{"compound": "InGaZnO4 (IGZO)", "space_group": "P2/m", "system": "N-Al pair (N_O–Al_Ga), an ordered alloy", "method": "HSE06", "remark": "Al_Ga–N_O(+4) has rearranged away from the named sites; Al_Ga–N_O(+4) may not be converged", "defect magnetic moment μ in the q = +4 state [μB]": 1}
{"compound": "Si (silicon)", "system": "Cr-B pair (Cr_i–B_Si)", "method": "HSE06", "E(+/0) - E_VBM [eV]": 0.08, "E_CBM - E(+/0) [eV]": 1.06}
{"compound": "Tl2PbZn2S4", "space_group": "C2/m", "method": "SevenNet-l3i5 (machine-learned potential)", "G_VRH [GPa]": 9.97, "Hill Young's modulus EH [GPa]": 26.48, "Hill-averaged Poisson ratio": 0.329, "polycrystalline longitudinal sound velocity [km/s]": 2.506, "polycrystalline transverse sound velocity [km/s]": 1.266, "Debye temperature ΘD from the average sound velocity [K]": 142.7}
{"compound": "AuInS", "space_group": "P2_1/c", "method": "r2SCAN+SOC", "remark": "The undoped crystal's own electrons and holes change the coefficient by 10 μV/K or more up to 10¹⁸ per cm³ at 900 K, and the second set's often at heavier doping and lower temperature too. Those values hang on the gap, and on giving electrons and holes the same relaxation time. r2SCAN usually makes a gap too narrow. HSE06 gives these bands a gap of 1.37 eV", "undoped electrical conductivity over relaxation time along the best-conducting direction at 600 K [×10¹⁸ per Ω m s]": 0.00028, "undoped electrical conductivity over relaxation time along the best-conducting direction at 900 K [×10¹⁸ per Ω m s]": 0.021, "intrinsic conductivity per relaxation time σ/τ at 600 K along the second most conductive axis [×10¹⁸ per Ω m s]": 0.00018, "intrinsic conductivity per relaxation time σ/τ at 900 K along the second most conductive axis [×10¹⁸ per Ω m s]": 0.015, "smallest principal value of intrinsic σ/τ at 600 K [×10¹⁸ per Ω m s]": 0.00017, "smallest principal value of intrinsic σ/τ at 900 K [×10¹⁸ per Ω m s]": 0.012}